| formula | symmetry | system | functional | remark | result |
|---|---|---|---|---|---|
| Si3N4(10-10) (P31c)/RuSb2(110) (Pnnm) stack | - | - | r2SCAN+rVV10 | - | work of separation W_sep 1.26 J/m2; shortest interatomic distance across the interface 2.05 Å; interfacial dipole 0.290 eV |
| Fe3Ni12Zn | P4/mmm, No. 123 | - | r2SCAN meta-GGA | - | computed energy gap 0.00 eV |
| Sc2AsTe (10-12) surface | P6_3/mmc, No. 194 | - | DFT (PBEsol) | - | E_vac − E_F 2.88 eV |
| Ba2TiVO6 (110) surface | I4/mmm, No. 139 | terminated by TiVO4 over Ba2O2, from the bulk band edges | HSE06 hybrid DFT | - | surface electron affinity χ 4.87 eV |
| scheelite-type barium tungstate | I4_1/a, No. 88 | - | MS2 | - | isotropic shear modulus 24.9 GPa; orientation-averaged Young's modulus 65.8 GPa; orientation-averaged Poisson's ratio 0.322; c11 95.9 GPa; c12 55.8 GPa; c13 43.4 GPa |
| Cd5Te4S | Imm2, No. 44 | - | r2SCAN+rVV10 | - | net magnetization 0.00 μB/atom |
| Ca2P2S6 | P2_1/c, No. 14 | arsenic on the sulfur site (AsS), 4e site (0.27, 0.69, 0.95) | r2SCAN with HSE06 band edges | - | number of singly occupied orbitals in the +3 charge state 0.00; number of singly occupied orbitals in the +2 charge state 1; number of singly occupied orbitals in the +1 charge state 0.00; number of singly occupied orbitals in the 0 charge state 1; number of singly occupied orbitals in the -1 charge state 0.00 |
| Fe3Ir8 | C2/m, No. 12 | - | r2SCAN meta-GGA | - | 3d-projected local density of states at the Fermi level per eV per iron atom 0.57; 5d-projected local density of states at the Fermi level per eV per iridium atom 0.63 |
| AuCu3 | P6_3/mmc, No. 194 | cobalt on the copper site (CoCu), 1 of 18 replaced | r2SCAN meta-GGA | doubtful | density of states N(E) averaged over approximately E_F ± 0.4 eV 0.335 states/eV per atom; cell spin magnetic moment 1.808 μB |
| GaZrS | P4/nmm, No. 129 | - | r2SCAN meta-GGA | - | 3p orbital population per S atom (occupied states) 4.6; centroid of the occupied S 3p PDOS (E_F = 0) -4.19 eV |
| RhAuZn | P6_3/mmc, No. 194 | - | r2SCAN meta-GGA | - | unscreened Drude plasma energy 4.08 eV; lowest principal unscreened plasma frequency 3.66 eV; energy of the lowest plasmon mode 12.72 eV; plasmonic FOM (−Re ε/Im ε) at 633 nm 0.47; solar absorptance at zero transmittance 40 %; luminous transmittance T_lum for a 10 nm thin film 25 % |
| Gd2Co2Zn | Immm, No. 71 | - | r2SCAN meta-GGA | - | shear modulus 29 GPa; modulus of elasticity in tension 76 GPa |
| GaPbIO6 | P312, No. 149 | biaxial ε_∥ = -0.5%, (0001) plane | r2SCAN meta-GGA | - | lowest optical-branch frequency at the BZ center (negative for an imaginary mode) 79.53 cm-1; orientationally averaged electronic relative permittivity ε_r,∞ 4.111; n_avg (long-wavelength limit, mean over directions) 2.027 |
| Na3Sr2EuSb2As | Amm2 | - | HSE06 hybrid DFT | - | computed energy gap 1.46 eV |
| Ba2ZnSn | Fm-3m | - | PBEsol+SOC | - | lowest optical-branch frequency at the BZ center (negative for an imaginary mode) 59.77 cm-1 |
| MgPdGa2 | Cmcm | - | r2SCAN meta-GGA | - | imaginary dielectric function ε_2 (interband only) at 3 eV 15; imaginary dielectric function ε_2 (interband only) at 5 eV 5.2 |
| SrSn2Ge2 | P-3m1, No. 164 | - | r2SCAN meta-GGA | - | hyperbolic bandwidth 0.39 eV; mean imaginary dielectric constant ε₂ due to interband transitions at wavelengths of 800 to 2500 nm 12 |
| NiRh6Ir2 | P-1, No. 2 | - | r2SCAN meta-GGA | - | 3d orbital population per Ni atom (occupied states) 8.7; centroid of the occupied Ni 3d PDOS (E_F = 0) -2.16 eV; 4d orbital population per Rh atom (occupied states) 8.2; centroid of the occupied Rh 4d PDOS (E_F = 0) -3.21 eV; 5d orbital population per Ir atom (occupied states) 7.8; centroid of the occupied Ir 5d PDOS (E_F = 0) -3.75 eV |
| YAgTe2 | P-421m | Y on Ag's site, in the growth that favours it most | r2SCAN+rVV10 with HSE06 band edges | - | defect formation energy E^f for a mid-gap Fermi level 1.82 eV |
| Li2CuPS4 | I-42m | - | SOGGA11 | - | median optical transition energy 5.918 eV |
| Se2O2F2 | C2, No. 5 | - | r2SCAN+rVV10 | - | energy above the ground-state hull 122 meV per atom; cohesive energy 3.19 eV/atom; mass density 4.03 g/cm3 |
| InBr3 (indium(III) bromide) | C2/m, No. 12 | - | r2SCAN+rVV10 | - | 5s orbital population per In atom (occupied states) 0.9; DOS-weighted average of E − E_VBM over occupied In 5s states -5.43 eV; 5p orbital population per In atom (occupied states) 1.5; 4p orbital population per Br atom (occupied states) 5.3; DOS-weighted average of E − E_VBM over occupied Br 4p states -1.37 eV |
| Ce4Te3S4 | C2/m, No. 12 | - | r2SCAN+rVV10 | - | formation energy -1.99 eV/atom |
| Sr(BF4)2 (strontium tetrafluoroborate) | P-3m1, No. 164 | mobile electrons | r2SCAN+SOC | - | peak τ-scaled power factor σS²/τ at 300 K 3.5 ×10¹⁰ W/(m K² s); peak τ-scaled power factor σS²/τ at 600 K 9.8 ×10¹⁰ W/(m K² s); peak τ-scaled power factor σS²/τ at 900 K 17 ×10¹⁰ W/(m K² s) |
| BiGeTe3 | P2_1/m, No. 11 | - | r2SCAN+rVV10 | - | incompressibility 32 GPa |
| ScMgAl2 (101) surface | P4/mmm, No. 123 | - | r2SCAN+rVV10 | - | E_vac − E_F 3.73 eV |
| La4Mg3Ga | P4/mmm, No. 123 | - | r2SCAN meta-GGA | - | 400–700 nm absorption cross section per volume of a sphere in water in the small-particle limit 18 μm²/μm³; 700–1350 nm absorption cross section per volume of a sphere in water in the small-particle limit 4.8 μm²/μm³ |
| 4H-silicon carbide | P6_3mc, No. 186 | gallium–phosphorus defect pair (GaSi–PSi) | r2SCAN meta-GGA | - | association energy for Ga(Si)′ + P(Si)^{•} ⇌ (Ga(Si)–P(Si))^{×} (energy released on pairing) 0.51 eV |
| La14YZr | P4/mmm, No. 123 | - | r2SCAN meta-GGA | - | EFG tensor eigenvalue V_zz for Zr -1.77 ×10²¹ V/m²; η_Q(Zr) 0.00; absolute value of the nuclear quadrupole coupling constant of zirconium 7.55 MHz; Zr NQR frequency ν_NQR (highest line) 2.27 MHz |
| Mg3ZnY2Si4 | Fmmm, No. 69 | - | HSE06 hybrid DFT | - | formation energy -0.41 eV/atom |
| MgZnSn | P6_3/mmc, No. 194 | - | HSE06 hybrid DFT | doubtful | density of states N(E) averaged over approximately E_F ± 0.2 eV 0.381 states/eV per atom |
| CsIn3 | I-4m2, No. 119 | temperature: 300 K | r2SCAN meta-GGA | - | lattice contribution to the thermal conductivity 0.54 W/m-K; isotope-pure lattice thermal conductivity (LTC) 0.54 W/m-K; polycrystalline lattice thermal conductivity (100 nm grain size) 0.44 W/m-K; lattice thermal diffusivity α_L 0.48 mm²/s; C_V per unit volume 1.14 MJ/(m³ K); anharmonic phonon linewidth as a percentage of phonon frequency (weighted by heat capacity) 4.3 |